When reidite-type HfSiO$_4$ (600 K) is calculated with DFT (r2SCAN), the a-axis lattice thermal conductivity of a single 100 nm grain is 5.9 W/m-K, the lattice thermal conductivity along the b axis within a single 100 nm grain is 5.9 W/m-K and the lattice thermal conductivity along the c axis within a single 100 nm grain is 4.2 W/m-K.